According to DFT-r2SCAN, YbCrMnP2 (I-4m2) has an avg. Bader charge (Yb) of 1.50 e, an avg. Bader charge (Cr) of 0.76 e, an avg. Bader charge (Mn) of 0.63 e and an avg. Bader charge (P) of -1.45 e.
At the DFT-r2SCAN level, TiTa₅Nb₂ (I4/mmm) shows an avg. Bader charge (Ti) of 1.02 e, an avg. Bader charge (Ta) of -0.23 e and an avg. Bader charge (Nb) of 0.05 e.
At the r2SCAN+rVV10 level, RbCu2AuS2 (C2/m) shows an avg. Bader charge (Rb) of 0.84 e, an avg. Bader charge (Cu) of 0.36 e, an avg. Bader charge (Au) of -0.09 e and an avg. Bader charge (S) of -0.74 e.
According to r2SCAN+rVV10, YMgAlSe₄ (Imma) has an avg. Bader charge (Y) of 1.96 e, an avg. Bader charge (Mg) of 1.68 e, an avg. Bader charge (Al) of 2.23 e and an avg. Bader charge (Se) of -1.47 e.
According to r2SCAN+rVV10, BaAg2BiP (P4/nmm) has an avg. Bader charge (Ba) of 1.33 e, an avg. Bader charge (Ag) of -0.10 e, an avg. Bader charge (Bi) of -0.21 e and an avg. Bader charge (P) of -0.92 e.
According to DFT-r2SCAN, Fe₉Rh₇ (Pm3̄m) has an avg. Bader charge (Fe) of 0.54 e and an avg. Bader charge (Rh) of -0.70 e.
According to r2SCAN+rVV10, MgMn₃Se₄ (Pmn2₁) has an avg. Bader charge (Mg) of 1.65 e, an avg. Bader charge (Mn) of 1.13 e and an avg. Bader charge (Se) of -1.26 e.
At the DFT-r2SCAN level, Pd₈CuSi₂ (C2/m) shows an avg. Bader charge (Pd) of -0.30 e, an avg. Bader charge (Cu) of 0.20 e and an avg. Bader charge (Si) of 1.10 e.
At the r2SCAN+rVV10 level, CaYAgTe₃ (C2/m) shows an avg. Bader charge (Ag) of 0.07 e, an avg. Bader charge (Ca) of 1.49 e, an avg. Bader charge (Y) of 1.85 e and an avg. Bader charge (Te) of -1.14 e.
According to DFT-r2SCAN, MgB₂S₄ (P2₁/c) has an avg. Bader charge (Mg) of 1.70 e, an avg. Bader charge (B) of 1.65 e and an avg. Bader charge (S) of -1.25 e.
At the r2SCAN+rVV10 level, LaPuO2Br2 (P4mm) shows an avg. Bader charge (La) of 2.08 e, an avg. Bader charge (Pu) of 2.06 e, an avg. Bader charge (O) of -1.33 e and an avg. Bader charge (Br) of -0.74 e.
At the DFT-r2SCAN level, K₂SnO₃ (Pnma) shows an avg. Bader charge (K) of 0.84 e, an avg. Bader charge (Sn) of 2.36 e and an avg. Bader charge (O) of -1.35 e.
At the DFT-r2SCAN level, Pd₃CuAl (Cmcm) shows an avg. Bader charge (Pd) of -0.70 e, an avg. Bader charge (Cu) of 0.19 e and an avg. Bader charge (Al) of 1.92 e.
At the DFT-r2SCAN level, Mg₄Cu₂In₅ (P2/m) shows an avg. Bader charge (Mg) of 1.54 e, an avg. Bader charge (Cu) of -1.33 e and an avg. Bader charge (In) of -0.70 e.
At the DFT-r2SCAN level, Li₄SrIn₈ (I4/mmm) shows an avg. Bader charge (Li) of 0.85 e, an avg. Bader charge (Sr) of 1.33 e and an avg. Bader charge (In) of -0.59 e.
According to DFT-r2SCAN, MgIr₄Zn₂Ge (P4/mmm) has an avg. Bader charge (Mg) of 1.63 e, an avg. Bader charge (Ir) of -0.89 e, an avg. Bader charge (Zn) of 0.60 e and an avg. Bader charge (Ge) of 0.73 e.